DFT results

With r²SCAN+U, we obtain for Sr$_2$FeAs$_2$O$_6$ [C2/m, #12] a principal EFG component V$_{zz}$ at the As site of -22.7 ×10²¹ V/m², an asymmetry parameter of the electric field gradient at As of 0.13, an As quadrupolar coupling magnitude of 171 MHz and a highest nuclear quadrupole resonance frequency of arsenic of 85.7 MHz.
Calculations on the neutral In self-interstitial in Cu$_6$InO$_8$Cl [Fm$\bar{3}$m, #225] (32 atoms/cell) with r2SCAN yield a greatest distance moved by any host atom of 2.034 Å.
Calculations on the (1 1 0) face of NaCl-type NdP (outermost layer half a plane of NdP, subsurface NdP) with r2SCAN yield a tensile surface stress τ averaged over in-plane directions of 0.4 N/m.
With HSE06+SOC, we obtain for p-type transport in Y$_3$ONS$_2$ [C2/m, #12] a maximum PF/τ at room temperature of 6.7 ×10¹⁰ W/(m K² s), a maximum PF/τ at 600 K of 16 ×10¹⁰ W/(m K² s) and a maximum PF/τ at 900 K of 24 ×10¹⁰ W/(m K² s).
Calculations on C$_2$H$_9$GeNO [Pnma, #62] with r²SCAN+rVV10 yield a Ge quadrupolar coupling magnitude of 92.1 MHz, a highest nuclear quadrupole resonance frequency of germanium of 15.3 MHz, a principal EFG component V$_{zz}$ at the C site of 2.28 ×10²¹ V/m², an asymmetry parameter of the electric field gradient at C of 0.05, a principal EFG component V$_{zz}$ at the O site of 21.1 ×10²¹ V/m² and an asymmetry parameter of the electric field gradient at O of 0.72.
With r2SCAN, we obtain for Zr$_4$PtZn$_3$ [Pmm2, #25] an enthalpy of formation of -0.48 eV per atom.
With HSE06+SOC, we obtain for p-type transport in Sr$_5$Si$_2$N$_6$ [C2/c, #15] a Seebeck coefficient at 900 K and a carrier concentration of 1e+18 cm⁻³ of 707 uV/K, a Seebeck coefficient at 900 K and a carrier concentration of 1e+19 cm⁻³ of 508 uV/K, a Seebeck coefficient at 900 K and a carrier concentration of 1e+20 cm⁻³ of 312 uV/K and a Seebeck coefficient at 900 K and a carrier concentration of 1e+21 cm⁻³ of 130 uV/K.
With r2SCAN, we obtain for Li$_3$Ca$_2$TaO$_6$ [C2/m, #12] an effective hole mass along a direction tilted 6° from the normal to the a–b plane of 1.4 m_0, an effective mass of holes at 6° to the a-axis of 5.0 m_0 and a hole eff. mass (b direction) of 5.0 m_0.
Calculations on Si$_{20}$BC$_{18}$N [Pmm2, #25] with r2SCAN yield a bulk modulus of 222 GPa.
Calculations on MgMnInO4 [P4122] with HSE06 yield a computed band gap of 2.63 eV.
With HSE06, we obtain for RbLiFeBr$_4$ [I$\bar{4}$, #82] a computed E$_g$ (direct) of 3.67 eV.
With r2SCAN, we obtain for NiAl [Amm2, #38] a mass per unit volume of 5.221 g/cm³, a mean nearest-neighbour (NN) spacing of 2.365 Å, a lattice parameter along the a axis of 2.707 Å, a lattice constant b of 10.18 Å, a unit cell dimension c of 5.936 Å and an average distance from the Ni site to the atoms in its nearest-neighbour shell of 2.580 Å. In the lab, NiAl (Pm-3m) shows a density of 5.86 g/cm³.
Calculations on K$_4$Pu$_3$ZrSe$_8$ [R$\bar{3}$m, #166] with r²SCAN+rVV10 yield a Fermi-level density of states of 0.55 per eV per atom.
With r2SCAN, we obtain for Y$_6$CoRh$_5$ [Cmmm, #65] (remark: metallic, and in good metals electrons carry most of the heat) a bulk-to-shear modulus ratio of 2.52, a longitudinal sound velocity of 4.63 km/s, a shear wave velocity of 2.36 km/s, an average elastic wave velocity v$_m$ of 2.64 km/s, a T$_D$ of 291 K and a theoretical minimum κ$_L$ of 0.71 W/m·K.
With r²SCAN+rVV10, we obtain for TaNbO$_2$Br$_4$I$_2$ [Cm, #8] (uniaxial strain ∥ [001]: -0.8%) an E(ε) − E(0) of 0.110 meV atom⁻¹ and a longitudinal stress in uniaxial tension (+) or compression (−) of -0.152 GPa.
With r²SCAN+U, we obtain for Hg$_2$NiPoO$_6$ [R$\bar{3}$, #148] a magnitude of the Ni spin magnetic moment with spin-orbit coupling of 1.66 μ_B.